{"formula": "SrGeO4H2", "sg": "I-42d, tetragonal", "xc": "r2SCAN", "conventional cell volume [Å³]": 361.0, "number of formula units Z": 4}
{"formula": "GaAs", "sg": "P4_2/mnm, tetragonal", "xc": "PBEsol", "cell volume (Z = 4) [Å³]": 191.5}
{"formula": "Ba2Pd4AuSb3", "sg": "P-4m2, tetragonal", "xc": "r2SCAN", "unit cell volume [Å³]": 239.7, "number of atoms in the cell": 10}
{"formula": "Bi4MgO8", "sg": "P-1, triclinic", "xc": "r2SCAN", "unit cell volume (13 atoms) [Å³]": 205.3}
{"formula": "Cd2Zn3STe4", "sg": "R3m, rhombohedral", "xc": "HSE06", "volume of the unit cell (hexagonal axes) [Å³]": 886.7, "number of atoms in the cell": 30, "volume per atom [Å³]": 29.56}
{"formula": "Na3CuNb4O12", "sg": "P-1, triclinic", "xc": "r2SCAN", "volume of the unit cell [Å³]": 505.2, "number of formula units Z": 2}
{"formula": "α-Li3Sb", "xc": "LDA", "unit cell volume (Z = 2) [Å³]": 148.2, "volume per atom [Å³]": 18.52}
{"formula": "As", "sg": "C2/m, monoclinic", "xc": "r2SCAN+D4", "cell volume [Å³]": 87.45, "number of atoms in the cell": 4}
{"formula": "Ti2VO4", "sg": "P4322", "xc": "r2SCAN+U", "volume of the conventional unit cell [Å³]": 317.0, "number of formula units Z": 4}
{"formula": "In4NP2As", "sg": "R3m, rhombohedral", "xc": "GFN1-xTB (tight binding)", "unit cell volume (hexagonal axes) [Å³]": 586.4, "number of formula units Z": 3}
{"formula": "Hg3IrBr9", "sg": "P-3", "xc": "r2SCAN+rVV10", "unit-cell volume [Å³]": 760.5, "number of formula units Z": 2}
{"formula": "Zn18NiS18", "sg": "P3m1, trigonal", "xc": "HSE06", "volume of the conventional unit cell [Å³]": 725.6, "number of formula units Z": 1, "volume per atom [Å³]": 19.61}
{"formula": "Y6Mg5Zn", "sg": "Cmmm, orthorhombic", "xc": "r2SCAN", "volume of the unit cell [Å³]": 644.2, "number of atoms in the cell": 24, "volume per atom [Å³]": 26.84}
{"formula": "Fe3Co4Ni5", "sg": "Pmm2, orthorhombic", "xc": "PBEsol", "conventional cell volume [Å³]": 126.7, "number of atoms in the cell": 12, "volume per atom [Å³]": 10.56}
{"formula": "Cs2PdH2", "sg": "I4/mmm, tetragonal", "xc": "MS2", "unit cell volume [Å³]": 270.4, "number of formula units Z": 2}
{"formula": "CuCrF5", "sg": "C2/m, monoclinic", "xc": "r2SCAN+U", "conventional cell volume [Å³]": 179.9, "number of formula units Z": 2, "volume per atom [Å³]": 12.85}